{"compound": "tetragonal rubidium indium sulfide (RbInS2)", "space_group": "I4/mcm", "method": "r²SCAN+rVV10", "pressure coefficient of the band gap dE_g/dP [meV/GPa]": 36.8, "calculated slope of Eg versus the natural logarithm of volume [eV]": -1.03, "calculated V(∂Eg^dir/∂V) [eV]": -1.03, "K [GPa]": 27.9}
{"compound": "orthorhombic InBF4", "space_group": "Pnma", "method": "r2SCAN", "pressure coefficient of the band gap dE_g/dP [meV/GPa]": -106, "calculated slope of Eg versus the natural logarithm of volume [eV]": 1.93, "calculated V(∂Eg^dir/∂V) [eV]": 1.70, "K [GPa]": 18.2}
{"compound": "Sc2VTe4", "space_group": "Cm", "method": "r²SCAN+rVV10", "pressure coefficient of the band gap dE_g/dP [meV/GPa]": -44.5, "calculated slope of Eg versus the natural logarithm of volume [eV]": 2.22, "calculated V(∂Eg^dir/∂V) [eV]": 2.07, "logarithmic derivative of the magnetic moment with respect to volume": 0.22, "K [GPa]": 49.9}
{"compound": "monoclinic strontium copper zinc oxide (Sr9Cu2Zn4O14)", "space_group": "C2/m", "method": "r2SCAN", "pressure coefficient of the band gap dE_g/dP [meV/GPa]": 41.7, "calculated slope of Eg versus the natural logarithm of volume [eV]": -3.85, "calculated V(∂Eg^dir/∂V) [eV]": -3.85, "K [GPa]": 92.4}